Computed values

## Cu2 Hg1 Se2 Si1 Te2 in C2, Mn<sub>Cu</sub> center
r2SCAN+rVV10 with HSE06 band edges results
remark: further charges may be stable
unpaired electrons (charge +1): 5

## tialite (aluminum titanate), F<sub>O</sub> center, site 8f at 0 0.04 0.62
r2SCAN with HSE06 band edges results
unpaired electrons (charge +1): 0.00
unpaired electrons (charge 0): 1

## Y2Mo4O15 in P21/c, N on O's site, site 4e at 0.26 0.64 0.38
r2SCAN with HSE06 band edges results
remark: further charges may be stable
unpaired electrons (charge +2): 1
unpaired electrons (charge 0): 1
unpaired electrons (charge -1): 0.00

## Al7 N8 Y1 in Cm, Al<sub>N</sub> center, site 2a at 0.7 0 0.01
r2SCAN with HSE06 band edges results
unpaired electrons (charge +4): 0.00
unpaired electrons (charge +2): 0.00
unpaired electrons (charge +1): 3
unpaired electrons (charge 0): 2
unpaired electrons (charge -1): 1
unpaired electrons (charge -2): 0.00

## HfZrO4 in Cmmm, In on Zr's site
r2SCAN with HSE06 band edges results
remark: further charges may be stable
unpaired electrons (charge 0): 1
unpaired electrons (charge -1): 0.00

## Al17 N3 O21 in P1, V<sub>O</sub> center, site 1a at 0.84 0.58 0.82
r2SCAN with HSE06 band edges results
remark: further charges may be stable
unpaired electrons (charge +2): 0.00
unpaired electrons (charge +1): 1
unpaired electrons (charge 0): 0.00

## CaMg<sub>2</sub>N<sub>2</sub> (calcium magnesium nitride) in P-3m1, V<sub>N</sub> center
r2SCAN with HSE06 band edges results
unpaired electrons (charge +3): 0.00
unpaired electrons (charge +2): 1
unpaired electrons (charge +1): 0.00
unpaired electrons (charge 0): 1

## Ba3 O12 Sr1 W2 Zn2 in R3m, V<sub>W</sub> center, site 3a at 0 0 0.87
r2SCAN with HSE06 band edges results
unpaired electrons (charge -6): 0.00

## Se1 Te1 in P1, V<sub>Se</sub> center, site 1a at 0.5 0.23 0.68
r2SCAN+rVV10 with HSE06 band edges results
remark: further charges may be stable
unpaired electrons (charge +2): 0.00
unpaired electrons (charge 0): 0.00
unpaired electrons (charge -1): 1
unpaired electrons (charge -2): 0.00

## Ba1 Dy2 O5 Pd1 in P4/mbm, V<sub>Ba</sub> center
r2SCAN with HSE06 band edges results
remark: further charges may be stable
unpaired electrons (charge -1): 1
unpaired electrons (charge -2): 0.00

## Ag5 O4 P1 Se1 in P4/nmm, O<sub>Se</sub> center
r2SCAN with HSE06 band edges results
unpaired electrons (charge 0): 0.00
unpaired electrons (charge -1): 1

## KH in Fm-3m, interstitial Cu
r2SCAN with HSE06 band edges results
unpaired electrons (charge +3): 0.00
unpaired electrons (charge +2): 1
unpaired electrons (charge +1): 0.00
unpaired electrons (charge -1): 0.00

## tilasite (CaMg(AsO<sub>4</sub>)F), Mn<sub>Mg</sub> center
r2SCAN with HSE06 band edges results
unpaired electrons (charge +2): 3
unpaired electrons (charge +1): 4
unpaired electrons (charge 0): 5

## F6 Ho1 Na1 Rb2 in I4/m, F<sub>i</sub> center
r2SCAN with HSE06 band edges results
unpaired electrons (charge +1): 0.00
unpaired electrons (charge 0): 1
unpaired electrons (charge -1): 0.00

## Ag2 Ge1 Hg1 S4 in I-42m, V<sub>Ge</sub> center
r2SCAN with HSE06 band edges results
remark: further charges may be stable
unpaired electrons (charge +2): 0.00
unpaired electrons (charge 0): 0.00
unpaired electrons (charge -1): 1

## Ge1 Mg2 P4 Sn1 in I-4, Li<sub>Mg</sub> center, site 2c at 0 0.5 0.25
r2SCAN with HSE06 band edges results
unpaired electrons (charge 0): 1
unpaired electrons (charge -1): 0.00